First-principles data

Ti₂V₂C₃ (C2/m), -1.5% biaxial strain parallel to (001) by PET-MAD-S 1.6 (machine-learned potential) → energy relative to the unstrained cell 6.004 meV/atom, mean in-plane stress, positive in tension -6.303 GPa
Pt2Mo-type VNi₂, +1.6% equibiaxial strain in (010), other strain components zero by MEAM (force field) (remark: doubtful: it relaxed to a cell whose proportions differ from the given one's by over 8%) → energy relative to the unstrained cell 9.879 meV/atom, mean in-plane stress, positive in tension 7.800 GPa
zinc-blende MgSe (F-43m), +1.5% biaxial strain in the (001) plane by DFT (LDA) → energy relative to the unstrained cell 1.363 meV/atom, mean in-plane stress, positive in tension 0.581 GPa
Pd₂In₃ (P-3m1), -2.4% biaxial strain parallel to (0001) by TM (remark: doubtful: the k-mesh, or the interpolation on it, may be too coarse) → energy relative to the unstrained cell 15.51 meV/atom, mean in-plane stress, positive in tension -5.457 GPa
GaAlB₂N₄ (Pm), +3% equibiaxial strain in (010), other strain components zero by DFT-PBEsol → energy relative to the unstrained cell 31.11 meV/atom, mean in-plane stress, positive in tension 19.14 GPa
ZnPbP₂ (I-42d), +1% biaxial strain parallel to (001) by PET-OMat-S+D3(BJ) (machine-learned potential) → energy relative to the unstrained cell 1.216 meV/atom, mean in-plane stress, positive in tension 0.818 GPa
Pt₂In₃ (P-3m1), ε_[0001] = -1.5%, uniaxial by PET-OMAD-S (machine-learned potential) → energy relative to the unstrained cell 2.257 meV/atom, uniaxial stress, positive in tension -2.502 GPa
NaCdI3 (R-3), +2% biaxial strain in the (0001) plane, other dimensions held by DFT-PBEsol → energy relative to the unstrained cell 3.433 meV/atom, mean in-plane stress, positive in tension 0.862 GPa
Ga₂Al₃O₈ (C2/m), ε_[100] = -0.5%, uniaxial by MACE-MPA-0 (machine-learned potential) → energy relative to the unstrained cell 0.126 meV/atom, uniaxial stress, positive in tension -0.797 GPa
β-gallium mononitride, -1.6% biaxial strain parallel to (001) by CHGNet 0.3.0 (machine-learned potential) → energy relative to the unstrained cell 3.865 meV/atom, mean in-plane stress, positive in tension -3.363 GPa
3R-silver gallate, -3% uniaxial deformation along [0001], cell otherwise fixed by DFT-PBEsol → energy relative to the unstrained cell 16.20 meV/atom, uniaxial stress, positive in tension -14.62 GPa
SrThBr₆ (R-3), -2% biaxial strain parallel to (0001) by DFT-r2SCAN → energy relative to the unstrained cell 1.845 meV/atom, mean in-plane stress, positive in tension -0.416 GPa